* Mg₆PtIn₃ (space group Pnnm, no. 58): r2SCAN Pt 5d projected DOS at the Fermi level (states/eV per Pt atom) 0.12, In 5s projected DOS at the Fermi level (states/eV per In atom) 0.095, In 5p projected DOS at the Fermi level (states/eV per In atom) 0.50
* β-dibarium titanate, positive charge carriers (holes): HSE06 with spin–orbit coupling 300 K Seebeck coefficient when doped to 1e+18 carriers per cubic centimeter 630 μV/K, 300 K Seebeck coefficient when doped to 1e+19 carriers per cubic centimeter 432 μV/K, 300 K Seebeck coefficient when doped to 1e+20 carriers per cubic centimeter 238 μV/K, 300 K Seebeck coefficient when doped to 1e+21 carriers per cubic centimeter 81 μV/K
* Ta₃Cr₃N (space group Fd3̄m, no. 227), compare: mixture: LDA V_0 (LDA) 12.71 Å^3/atom, LDA-calculated formation enthalpy ΔH_f at 0 K -0.560 eV atom⁻¹, highest LDA on-site magnetic moment 0.00 Bohr magnetons
* La4MgIn (space group C2/m): r2SCAN mass density 5.85 g cm⁻³
* Pd₄AuSb (space group C2/m, no. 12): r2SCAN shear modulus μ 32.0 GPa, Young's modulus 90.0 GPa, Poisson ratio (ν) 0.41, mass density 12.7 g cm⁻³, bulk modulus (K) 163 GPa, universal elastic anisotropy (A_U) 2.7
* Ba₃FeSn₂O₉ (space group P3̄m1, no. 164), 119Sn Mössbauer parameters: r2SCAN Sn Mössbauer isomer shift with respect to CaSnO₃ or SnO₂ 0.14 mm/s, electric quadrupole splitting at the tin nucleus 0.09 mm/s, tin electric field gradient (V_zz) -1.04 ×10²¹ V/m², Sn quadrupolar asymmetry parameter η_Q 0.00
* MnRh2Pt (space group I-4m2): r2SCAN (ρλ)_max (worst transport axis) 16.3 ×10⁻¹⁶ Ω m²
* Hf₂CrPd (space group P4/mmm, no. 123): r2SCAN magnitude of the Cr quadrupole coupling constant 11.1 MHz, highest-frequency Cr NQR line 5.54 MHz, palladium electric field gradient (V_zz) -7.97 ×10²¹ V/m², Pd quadrupolar asymmetry parameter η_Q 0.00, magnitude of the Pd quadrupole coupling constant 127 MHz, highest-frequency Pd NQR line 38.2 MHz
* Mg₄ZrNb₃N₈ (space group R3̄m, no. 166): r2SCAN electron occupation of the 4d subshell per zirconium atom 2.2, centroid of the occupied Zr 4d PDOS (E_F = 0) -4.98 eV, electron occupation of the 4d subshell per niobium atom 3.2, centroid of the occupied Nb 4d PDOS (E_F = 0) -4.66 eV, electron occupation of the 2p subshell per nitrogen atom 4.4, centroid of the occupied N 2p PDOS (E_F = 0) -4.54 eV
* NiPdSi₂ (space group P2₁/m, no. 11): PBEsol square-wire resistivity ρ (w = 8 nm, T = 300 K) 22.4 μΩ·cm
* CoIn₂SnO₆ (space group R3, no. 146): r²SCAN+U Co RMS displacement per axis at 298 K 0.072 Å, In RMS displacement per axis at 298 K 0.065 Å, Sn RMS displacement per axis at 298 K 0.059 Å, O RMS displacement per axis at 298 K 0.075 Å
* AgSeO₄ (space group P1̄, no. 2): HSE06 largest absolute integrated magnetization in any Ag atomic sphere 0.54 Bohr magnetons, largest absolute integrated magnetization in any O atomic sphere 0.11 Bohr magnetons
* tetragonal scheelite bismuth orthovanadate, tin-for-bismuth substitution, in the growth regime where the defect forms most readily: r²SCAN with HSE06 band edges E_form (E_F at midgap) 0.97 eV
* YNbRh2Bi2 (space group Pmn21): HSE06 calculated band gap 1.03 eV
* Ca(N3)2 (space group Fddd), O on N's site, site 32h at 0.03 0.31 1.0: r²SCAN with HSE06 band edges zero-phonon line energy E_ZPL for capture of a hole by the defect with charge -1 2.55 eV, relaxation energy for hole capture in charge state -1 1.32 eV, mean phonon energy E_ph for capture of a hole by the -1 charge state 66 meV, lower bound on the Huang–Rhys factor S for hole capture in charge state -1 20.0, classical hole capture barrier from the configuration coordinate diagram (initial charge -1) 0.29 eV, peak photon energy emitted if hole capture by the -1 charge state is radiative 1.24 eV
* Sc₅TiCo₆ (space group Cmmm, no. 65): r²SCAN with spin–orbit coupling magnetization due to electron spin 0.12 T
* Ba₁₂Ga₃O₄ (space group Im3̄, no. 204), (110) face, top layer a half-occupied layer of Ba, then Ba and, on the other side, top layer a half-occupied layer of Ba, then 2 Ba and Ba₂Ga₂O₂: r²SCAN+rVV10 mean E_surf 0.55 J m-2, tensile surface stress averaged over both faces and all in-plane directions 0.7 N/m
* VMo₂S₄ (space group C2/m, no. 12): r2SCAN largest local spin moment inside an integration sphere 2.12 Bohr magnetons
* spinel nickel orthogermanate, for T = 300 K: r²SCAN+U lattice heat conductivity 37 W/m·K, κ_L (isotopically pure) 38 W/m·K, lattice thermal conductivity of a polycrystal with 100 nm grains 15 W/m·K, phonon thermal diffusivity 12 mm²/s, C_V 3.09 MJ/(m³ K), heat-capacity-weighted anharmonic phonon linewidth as a percentage of frequency 0.93
* wurtzite gallium(III) nitride, lithium–phosphorus defect pair (Li_Ga–P_N): HSE06 (remark: Li_Ga–P_N(+4) can rearrange into a lower defect; Li_Ga–P_N(+4) has rearranged away from the named sites; Li_Ga–P_N(+2) can rearrange into a lower defect; Li_Ga–P_N can rearrange into a lower defect) charge-state transition level (2+/4+) referenced to the VBM 0.10 eV, charge-state transition level (2+/4+) under the CBM 3.10 eV
* β-silylpotassium (space group Pnma, no. 62): r²SCAN shifted to the HSE06 gap long-wavelength refractive index 1.93, clamped-ion dielectric permittivity ε(∞) 3.71, refractive index at a wavelength of 589 nm 2.05, Δn(λ → ∞) 0.086, Δn(589 nm) 0.140, constringence 9.4
* orthorhombic SiP (space group Cmc21): r²SCAN+rVV10 incompressibility 36 GPa
* NiAs-type IrSb: r2SCAN incompressibility 178 GPa
* KCuSe3 (space group C2/c): r²SCAN+rVV10 Re ε_r at 633 nm wavelength 0.24, imaginary dielectric function ε_2(633 nm) 6.2